Calculated properties

| formula | space group | functional | result |
|---|---|---|---|
| Ag-Al compound Ag3Al4 | R3m, #160 | DFT-r2SCAN | ε2^inter(0.5 eV) 160; ε2^inter(0.75 eV) 127; ε2^inter(1 eV) 100; ε2^inter(1.25 eV) 57; ε2^inter(1.5 eV) 39; ε2^inter(2 eV) 24 |
| Ni-Ru compound Ni5Ru | Cmmm, #65 | DFT-r2SCAN | ε2^inter(3 eV) 15; ε2^inter(5 eV) 4.7 |
| Nb6W5Al | Immm | DFT-r2SCAN | ε2^inter(3 eV) 19; ε2^inter(5 eV) 19 |
| CaMgPdGe2 | I-4m2 | DFT-r2SCAN | ε2^inter(3 eV) 12; ε2^inter(5 eV) 8.2 |
| Mg-Mn-Au compound MgMnAu2 | P4/mmm, #123 | DFT-r2SCAN | ε2^inter(3 eV) 10; ε2^inter(5 eV) 3.8 |
| La2Pd3Cu2 | Cmcm | DFT-r2SCAN | ε2^inter(3 eV) 14; ε2^inter(5 eV) 7.4 |
| Rh-Cu-Ga compound RhCuGa2 | Cmme, #67 | DFT-r2SCAN | ε2^inter(3 eV) 20; ε2^inter(5 eV) 11 |
| Ti-Pt-In compound Ti3Pt2In3 | P-62m, #189 | DFT-r2SCAN | ε2^inter(0.5 eV) 55; ε2^inter(0.75 eV) 60; ε2^inter(1 eV) 47; ε2^inter(1.25 eV) 40; ε2^inter(1.5 eV) 33; ε2^inter(2 eV) 24 |
| Nb6CS2 | P2_1/c, #14 | DFT-r2SCAN | ε2^inter(3 eV) 19; ε2^inter(5 eV) 10 |
| lanthanum iridium selenide (La4IrSe3) | Cmmm, #65 | r²SCAN+rVV10 | ε2^inter(0.5 eV) 36; ε2^inter(0.75 eV) 13; ε2^inter(1 eV) 7.0; ε2^inter(1.25 eV) 5.1; ε2^inter(1.5 eV) 5.5; ε2^inter(2 eV) 3.6 |
| TaNbSi2Sb2 | P4mm | DFT-r2SCAN | ε2^inter(0.5 eV) 14; ε2^inter(0.75 eV) 14; ε2^inter(1 eV) 14; ε2^inter(1.25 eV) 14; ε2^inter(1.5 eV) 15; ε2^inter(2 eV) 16 |
| copper gold germanide (Cu4Au4Ge) | I4/mmm, #139 | DFT-r2SCAN | ε2^inter(0.5 eV) 138; ε2^inter(0.75 eV) 71; ε2^inter(1 eV) 36; ε2^inter(1.25 eV) 21; ε2^inter(1.5 eV) 17; ε2^inter(2 eV) 10 |
| hafnium titanium gold carbide (Hf2TiAuC) | P4/mmm, #123 | DFT-r2SCAN | ε2^inter(3 eV) 13; ε2^inter(5 eV) 8.5 |
| Y-Sc-Al compound YSc2Al2 | P4/mbm, #127 | DFT-r2SCAN | ε2^inter(3 eV) 9.0; ε2^inter(5 eV) 7.4 |
| In-Ga-Sn compound In3Ga8Sn | P3m1, #156 | DFT-r2SCAN | ε2^inter(3 eV) 4.3; ε2^inter(5 eV) 1.0 |
| Cu-Au compound Cu3Au4 | C2/m, #12 | DFT-r2SCAN | ε2^inter(0.5 eV) 42; ε2^inter(0.75 eV) 24; ε2^inter(1 eV) 8.8; ε2^inter(1.25 eV) 4.0; ε2^inter(1.5 eV) 2.7; ε2^inter(2 eV) 7.5 |
| Y-Sc-Rh compound YScRh2 | P4/mmm, #123 | DFT-r2SCAN | ε2^inter(3 eV) 7.5; ε2^inter(5 eV) 11 |
| 6R-CaSi2 | - | DFT-r2SCAN | ε2^inter(3 eV) 15; ε2^inter(5 eV) 9.4 |
| CaU3P4 | Cmmm | DFT-r2SCAN | ε2^inter(0.5 eV) 24; ε2^inter(0.75 eV) 17; ε2^inter(1 eV) 9.8; ε2^inter(1.25 eV) 8.3; ε2^inter(1.5 eV) 8.5; ε2^inter(2 eV) 7.7 |
| hafnium zirconium boride (HfZrB3) | Cmcm, #63 | DFT-r2SCAN | ε2^inter(0.5 eV) 21; ε2^inter(0.75 eV) 25; ε2^inter(1 eV) 28; ε2^inter(1.25 eV) 23; ε2^inter(1.5 eV) 19; ε2^inter(2 eV) 17 |
| magnesium cobalt phosphide (Mg2Co12P7) | P-6, #174 | DFT-r2SCAN | ε2^inter(3 eV) 14; ε2^inter(5 eV) 7.4 |
| W-Rh-Ga compound WRh3Ga2 | P4/mmm, #123 | DFT-r2SCAN | ε2^inter(0.5 eV) 25; ε2^inter(0.75 eV) 32; ε2^inter(1 eV) 32; ε2^inter(1.25 eV) 34; ε2^inter(1.5 eV) 32; ε2^inter(2 eV) 26 |
| Hf4SiAs | P4/mcc, #124 | DFT-r2SCAN | ε2^inter(0.5 eV) 47; ε2^inter(0.75 eV) 32; ε2^inter(1 eV) 23; ε2^inter(1.25 eV) 22; ε2^inter(1.5 eV) 22; ε2^inter(2 eV) 20 |
| Ta2VSb | Ama2 | DFT-r2SCAN | ε2^inter(3 eV) 19; ε2^inter(5 eV) 12 |
| ScZr2Co2 | P4/mbm | DFT-r2SCAN | ε2^inter(0.5 eV) 70; ε2^inter(0.75 eV) 48; ε2^inter(1 eV) 38; ε2^inter(1.25 eV) 40; ε2^inter(1.5 eV) 35; ε2^inter(2 eV) 22 |
| Ba-Sn-Bi compound Ba2Sn4Bi5 | C2/m, #12 | r²SCAN+rVV10 | ε2^inter(3 eV) 11; ε2^inter(5 eV) 5.2 |
| Mg-Sn-Bi compound Mg8Sn2Bi | C2/m, #12 | DFT-r2SCAN | ε2^inter(0.5 eV) 87; ε2^inter(0.75 eV) 64; ε2^inter(1 eV) 48; ε2^inter(1.25 eV) 42; ε2^inter(1.5 eV) 39; ε2^inter(2 eV) 30 |
| Ti-Ni-Pd compound Ti2Ni2Pd | P4/mbm, #127 | DFT-r2SCAN | ε2^inter(3 eV) 24; ε2^inter(5 eV) 8.8 |
| PuBrCl | P3m1, #156 | r²SCAN+rVV10 | ε2^inter(0.5 eV) 13; ε2^inter(0.75 eV) 31; ε2^inter(1 eV) 8.9; ε2^inter(1.25 eV) 5.4; ε2^inter(1.5 eV) 3.9; ε2^inter(2 eV) 1.7 |
| PdAg2Au | F-43m | DFT-r2SCAN | ε2^inter(3 eV) 8.2; ε2^inter(5 eV) 3.9 |
| Na-Pb compound Na4Pb | I4/m, #87 | DFT-r2SCAN | ε2^inter(0.5 eV) 8.4; ε2^inter(0.75 eV) 14; ε2^inter(1 eV) 28; ε2^inter(1.25 eV) 27; ε2^inter(1.5 eV) 27; ε2^inter(2 eV) 11 |
| Nb-Fe-Pd compound NbFe4Pd | F-43m, #216 | DFT-r2SCAN | ε2^inter(3 eV) 17; ε2^inter(5 eV) 9.4 |